According to PET-OMAD-S (machine-learned potential), TiAlN (I-4m2) has an isotropic shear modulus μ (Hill approximation) of 63.36 GPa, an aggregate Young's modulus Y (VRH) of 169.1 GPa, an elastic stiffness constant C11 of 238.3 GPa, an elastic stiffness constant C12 of 128.2 GPa, an elastic stiffness constant C13 of 139.1 GPa and an elastic stiffness constant C33 of 244.9 GPa.
At the PBEsol level, In2BPAs2 (I-4m2) shows an isotropic shear modulus μ (Hill approximation) of 34.28 GPa, an aggregate Young's modulus Y (VRH) of 89.21 GPa, an elastic stiffness constant C11 of 114.3 GPa, an elastic stiffness constant C12 of 45.67 GPa, an elastic stiffness constant C13 of 56.75 GPa and an elastic stiffness constant C33 of 130.7 GPa.